Calculated properties

- cesium sodium cerium fluoride (Cs4Na3CeF12) (Im-3m, cubic): r²SCAN closest Ce–F contact distance 2.15 Å, closest Na–F contact distance 2.27 Å, closest Cs–F contact distance 3.21 Å
- ruarsite (RuAsS) (P2_1/c, monoclinic): r²SCAN closest Ru–S contact distance 2.31 Å, closest As–S contact distance 2.38 Å
- intermetallic Y6Au4AlGa (Cmmm, orthorhombic): r²SCAN D_calc 8.486 g/cm^3, mean nearest-neighbour (NN) spacing 3.082 Å
- C11H10O3 (P2_1, monoclinic): r2SCAN with spin–orbit coupling SOC-induced valence-band spin splitting 0.00 meV, spin splitting ΔCB 0.00 meV
- Cs2TlCuSnTe4 (P2_12_12_1, orthorhombic): r²SCAN D_calc 5.52 g/cm^3, formation energy with respect to competing phases 27 meV/atom, atomization energy per atom 2.83 eV atom⁻¹
- Cs2Sb2B2O7 (P-3m1, trigonal): r²SCAN ΔEf -2.0 eV atom⁻¹
- strontium lanthanum scandium oxide (SrLaScO4) (Cmc2_1, orthorhombic), free carriers (electrons): r2SCAN with spin–orbit coupling maximum PF/τ at 300 K 7.3 ×10¹⁰ W/(m K² s), maximum PF/τ at 600 K 16 ×10¹⁰ W/(m K² s), maximum PF/τ at 900 K 24 ×10¹⁰ W/(m K² s)
- zirconium titanium carbide (Zr4TiC5) (C2/m, monoclinic), Hf_Zr (site 1 of 2), 1/12 substitution: HSE (remark: doubtful: it includes the strain energy of another functional's geometry) substitutional energy -0.1 eV
- Ca6AuSb2 (P-62m): r2SCAN+rVV10 DOS(EF) 0.14 per eV per atom
- hafnium zirconium carbide (HfZr2C2) (P3m1, trigonal): BLYP electronic density of states near the Fermi level (within about 0.2 eV) 0.266 states/eV per atom
- yttrium scandium indium selenide (YSc2In3Se6) (C2/m, monoclinic), v_Se, atomic position 4i: 0.28, 0, 0.8: r2SCAN+rVV10 with HSE06 band edges (remark: further charges may be stable) (0/+1) defect level above the top of the valence band 0.06 eV, (0/+1) defect level below the bottom of the conduction band 0.67 eV
- VRh (Cmmm): SevenNet-l3i5 (machine-learned potential) lowest Γ-point phonon frequency excluding acoustic modes (imaginary reported as negative) 80.26 cm⁻¹
- Sc2In3NpSe6 (C2/m), 237Np Mössbauer spectrum: r2SCAN+rVV10 chemical isomer shift of neptunium with respect to NpAl2 20 mm/s
- sodium (110) on an yttrium fluoride (010) substrate: r2SCAN+rVV10 (remark: this method failed a lab check: a work of adhesion's change between two substrates) ideal work of separation 0.34 J/m2, min(W_sep, 2γ_metal) 0.34 J/m2, contact angle 72 degrees
- intermetallic Au3GaSn2 (I4/mmm, tetragonal): r²SCAN 5s-projected electron count per Sn site in the occupied bands 1.7, Sn 5s-band center vs. EF (occupied states) -7.04 eV, 5p-projected electron count per Sn site in the occupied bands 2.5, Sn 5p-band center vs. EF (occupied states) -3.60 eV
- stage-1 rubidium graphite, holes: HSE06 with spin–orbit coupling thermoelectric power at 300 K and a carrier density of 1e+18 cm⁻³ -5 μV K⁻¹, thermoelectric power at 300 K and a carrier density of 1e+19 cm⁻³ -5 μV K⁻¹, thermoelectric power at 300 K and a carrier density of 1e+20 cm⁻³ -5 μV K⁻¹, thermoelectric power at 300 K and a carrier density of 1e+21 cm⁻³ -5 μV K⁻¹
- calcium aluminum niobium oxide (Ca2AlNbO6) (C2/m, monoclinic): r²SCAN 3p-projected electron count per Al site in the occupied bands 0.7, DOS-weighted average of E − E_VBM over occupied Al 3p states -3.94 eV, 4d-projected electron count per Nb site in the occupied bands 2.6, DOS-weighted average of E − E_VBM over occupied Nb 4d states -3.77 eV, 2p-projected electron count per O site in the occupied bands 5.1, DOS-weighted average of E − E_VBM over occupied O 2p states -2.21 eV
- intermetallic Nb2VFe3 (R-3m, rhombohedral): r²SCAN Nb 4d PDOS at EF (states/eV/Nb atom) 0.67, V 3d PDOS at EF (states/eV/V atom) 0.60, Fe 3d PDOS at EF (states/eV/Fe atom) 0.44
- cadmium hafnium chloride (CdHfCl6) (P-31c, trigonal): r2SCAN+rVV10 EFG Vzz (Cd) 1.48 ×10²¹ V/m², electric field gradient asymmetry η at the cadmium nucleus 0.00, EFG Vzz (Hf) -0.44 ×10²¹ V/m², electric field gradient asymmetry η at the hafnium nucleus 0.00, Hf NQCC (absolute value) 35.9 MHz, Hf NQR frequency ν_NQR (highest line) 7.69 MHz
- Ga3AlP4 (I-42m), neutral P vacancy, P-rich: r²SCAN energy of formation with atoms fixed at their unrelaxed positions 4.42 eV, change in total magnetic moment 1 Bohr magnetons
- AgCd2AtO6 (R3, rhombohedral): HSE calculated band gap Eg 0.0 eV
- C40 NbSi2 (P6222), dilute Y solute: r²SCAN (remark: it replaces Nb) solution energy E_sol at solute saturation 2.28 eV, volume change 11.7 Å³ per solute atom, binding energy Eb of the most strongly bound adjacent solute–vacancy pair 0.61 eV
- AmScSb (P4/nmm): r2SCAN+rVV10 unsigned on-site spin magnetic moment (Am, w/ SOC) 6.57 Bohr magnetons, unsigned on-site spin magnetic moment (Sc, w/ SOC) 0.79 Bohr magnetons, net μ_spin (SOC) 8.74 μB per formula unit
- Ag2TiS3 (Cmc21): PET-OMat-S (machine-learned potential) ΔEf -0.7 eV atom⁻¹